Computed values

[r2SCAN] Ca2HfTaAs4 (P2/m): elastic constant (C46) = 24.6 GPa
[r2SCAN+rVV10] Al₂Cu₂SeTe₃ (C2, No. 5): elastic constant (C44) = 37.3 GPa, elastic constant (C55) = 25.2 GPa, elastic constant (C66) = 38.6 GPa, elastic constant (C15) = -10.4 GPa, elastic constant (C25) = 1.1 GPa, elastic constant (C35) = 9.2 GPa
[r2SCAN] Al₃Ge₂Y₂ (C2/m, No. 12): elastic constant (C46) = 0.0 GPa
[r2SCAN+U] Ba2CrO4 (Pnma) (remark: elastically unstable): elastic constant (C11) = 165 GPa, elastic constant (C12) = 46.2 GPa, elastic constant (C13) = 44.5 GPa, elastic constant (C22) = 103 GPa, elastic constant (C23) = 39.6 GPa, elastic constant (C33) = 98.5 GPa
[r2SCAN] Al₂Cu₂Ni₂TiZr (P-4m2, No. 115): elastic constant (C11) = 261 GPa, elastic constant (C12) = 82.7 GPa, elastic constant (C13) = 131 GPa, elastic constant (C33) = 213 GPa, elastic constant (C44) = 85.6 GPa, elastic constant (C66) = 41.0 GPa
[r2SCAN] Ag₃AlLa₂ (Cm, No. 8): elastic constant (C11) = 78.7 GPa, elastic constant (C12) = 52.7 GPa, elastic constant (C13) = 49.9 GPa, elastic constant (C22) = 115 GPa, elastic constant (C23) = 50.8 GPa, elastic constant (C33) = 78.9 GPa
[r2SCAN+U and HSE06] AgCaF₆Fe (P4₂nm, No. 102): elastic constant (C11) = 82.9 GPa, elastic constant (C12) = 70.9 GPa, elastic constant (C13) = 61.4 GPa, elastic constant (C33) = 127 GPa, elastic constant (C44) = 9.7 GPa, elastic constant (C66) = 57.9 GPa
[r2SCAN+U] Ca5Co2Sc2O12 (C2): elastic constant (C46) = 5.5 GPa
[r2SCAN] SrPd4Au8 (I4/mmm): elastic constant (C11) = 214 GPa, elastic constant (C12) = 80.7 GPa, elastic constant (C13) = 105 GPa, elastic constant (C33) = 149 GPa, elastic constant (C44) = 34.4 GPa, elastic constant (C66) = 15.1 GPa
[r2SCAN+U and HSE06] O₁₂V₅ (C2, No. 5): elastic constant (C11) = 94.7 GPa, elastic constant (C12) = 43.6 GPa, elastic constant (C13) = 29.2 GPa, elastic constant (C22) = 58.4 GPa, elastic constant (C23) = 26.3 GPa, elastic constant (C33) = 96.2 GPa
[r2SCAN] Al₃Y₂ (Fdd2, No. 43): elastic constant (C11) = 141 GPa, elastic constant (C12) = 50.2 GPa, elastic constant (C13) = 29.8 GPa, elastic constant (C22) = 121 GPa, elastic constant (C23) = 50.2 GPa, elastic constant (C33) = 144 GPa
[r2SCAN+rVV10] AlInP₂Se₈ (P222, No. 16) (remark: elastically unstable): elastic constant (C11) = 53.7 GPa, elastic constant (C12) = 0.3 GPa, elastic constant (C13) = 8.9 GPa, elastic constant (C22) = 50.8 GPa, elastic constant (C23) = 6.1 GPa, elastic constant (C33) = 11.4 GPa